{"formula": "KSbP2Se6", "sg": "P21", "xc": "r2SCAN", "non-SOC r2SCAN band gap [eV]": 2.09}